First-principles data

pyroxene CaZnGe2O6, T = 600 K; r2SCAN; phonon thermal conductivity (κ_ph): 2.4 W m-1 K-1; monoisotopic lattice thermal conductivity: 2.4 W m-1 K-1; lattice thermal conductivity at a crystallite size of 100 nm: 2.1 W m-1 K-1; lattice thermal diffusivity α_L: 0.75 mm²/s; volumetric heat capacity at constant volume: 3.18 MJ/(m³ K); heat-capacity-weighted anharmonic phonon linewidth as a percentage of frequency: 5.3
PrEr3S6 in P21/m, No. 11, T = 600 K; r2SCAN; a-axis lattice thermal conductivity: 1.4 W m-1 K-1; b-axis lattice thermal conductivity: 2.2 W m-1 K-1; lattice thermal conductivity along the c axis: 1.8 W m-1 K-1
LaCr(PO4)2 in P-3, No. 147, T = 300 K; r²SCAN+U; phonon thermal conductivity (κ_ph): 2.6 W m-1 K-1; monoisotopic lattice thermal conductivity: 2.6 W m-1 K-1; lattice thermal conductivity at a crystallite size of 100 nm: 2.3 W m-1 K-1; lattice thermal diffusivity α_L: 1.1 mm²/s; volumetric heat capacity at constant volume: 2.28 MJ/(m³ K); heat-capacity-weighted anharmonic phonon linewidth as a percentage of frequency: 4.3
Sr2PdSn2O8 in C2/m, No. 12, T = 600 K; r2SCAN; a-axis lattice thermal conductivity: 3.8 W m-1 K-1; b-axis lattice thermal conductivity: 5.6 W m-1 K-1; lattice thermal conductivity along the c axis: 5.7 W m-1 K-1
PrMnGeO5 in P-1, No. 2, T = 300 K; r²SCAN+U; a-axis lattice thermal conductivity: 4.7 W m-1 K-1; b-axis lattice thermal conductivity: 5.2 W m-1 K-1; lattice thermal conductivity along the c axis: 5.5 W m-1 K-1
ordered CdSe0.5S0.5 in I-42d, No. 122, T = 300 K; r²SCAN+rVV10; a-axis lattice thermal conductivity: 6.1 W m-1 K-1; b-axis lattice thermal conductivity: 6.1 W m-1 K-1; lattice thermal conductivity along the c axis: 6.2 W m-1 K-1
V2O3F in Imma, No. 74, T = 300 K; r²SCAN+U; a-axis lattice thermal conductivity: 23 W m-1 K-1; b-axis lattice thermal conductivity: 17 W m-1 K-1; lattice thermal conductivity along the c axis: 8.6 W m-1 K-1
K2HgO2 in I4/mmm, No. 139, T = 300 K; r2SCAN; a-axis lattice thermal conductivity: 3.0 W m-1 K-1; b-axis lattice thermal conductivity: 3.0 W m-1 K-1; lattice thermal conductivity along the c axis: 4.3 W m-1 K-1